rVV10 run on Al4Co3Pt (Im-3m, cubic) finished: unit cell volume = 202.7 Å³, number of formula units Z = 2
r²SCAN+rVV10 run on BiRuNb (I4mm, tetragonal) finished: volume of the unit cell (36 atoms) = 771.8 Å³
r²SCAN+rVV10 run on Ac4Te5S (P21/m) finished: unit cell volume = 713.6 Å³, number of formula units Z = 2
DFT (r2SCAN) run on TiOsIrGa (F-43m) finished: volume of the unit cell = 226.2 Å³, number of formula units Z = 4, volume per atom = 14.14 Å³
DFT (PBE) run on layered LiRhO2 (R-3m) finished: volume of the conventional unit cell (hexagonal axes, Z = 3) = 118.1 Å³, volume per atom = 9.839 Å³
r²SCAN+U run on VAlBO4 (Cmcm, orthorhombic) finished: cell volume V = 255.9 Å³, number of atoms in the cell = 28
DFT (r2SCAN) run on Rh4Sr3Si4 (Immm, orthorhombic) finished: conventional cell volume = 437.6 Å³, number of atoms in the cell = 22
DFT (r2SCAN) run on GaSbO4 (P2_1/c, monoclinic) finished: cell volume = 129.8 Å³, number of atoms in the cell = 12